Computed values

GeSiS4 [I-4], at 300 K by r2SCAN => frequency at 50% cumulative lattice thermal conductivity for 100 nm grains 70 cm⁻¹, frequency at 90% cumulative lattice thermal conductivity for 100 nm grains 147 cm⁻¹
double perovskite YSr<sub>2</sub>SbO<sub>6</sub>, temperature: 300 K by r2SCAN => frequency at 50% cumulative lattice thermal conductivity for 100 nm grains 68 cm⁻¹, frequency at 90% cumulative lattice thermal conductivity for 100 nm grains 228 cm⁻¹
VRbP<sub>2</sub>S<sub>7</sub> [C2], temperature: 600 K by r2SCAN+rVV10 => frequency at 50% cumulative lattice thermal conductivity for 100 nm grains 56 cm⁻¹, frequency at 90% cumulative lattice thermal conductivity for 100 nm grains 259 cm⁻¹
CuAlSnSe4 [I-4], at 600 K by r2SCAN+rVV10 => frequency at 50% cumulative lattice thermal conductivity for 100 nm grains 39 cm⁻¹, frequency at 90% cumulative lattice thermal conductivity for 100 nm grains 67 cm⁻¹
IrPTe [Pbca], temperature: 300 K by r2SCAN => frequency at 50% cumulative lattice thermal conductivity for 100 nm grains 91 cm⁻¹, frequency at 90% cumulative lattice thermal conductivity for 100 nm grains 143 cm⁻¹
MnSmSbO [P4/nmm], temperature: 300 K by r2SCAN => frequency at 50% cumulative lattice thermal conductivity for 100 nm grains 75 cm⁻¹, frequency at 90% cumulative lattice thermal conductivity for 100 nm grains 348 cm⁻¹
RhFeSr<sub>3</sub>O<sub>6</sub> [R-3c], temperature: 600 K by r2SCAN+U => frequency at 50% cumulative lattice thermal conductivity for 100 nm grains 86 cm⁻¹, frequency at 90% cumulative lattice thermal conductivity for 100 nm grains 265 cm⁻¹
thallium antimony telluride [R-3m], temperature: 300 K by r2SCAN+rVV10 => frequency at 50% cumulative lattice thermal conductivity for 100 nm grains 32 cm⁻¹, frequency at 90% cumulative lattice thermal conductivity for 100 nm grains 105 cm⁻¹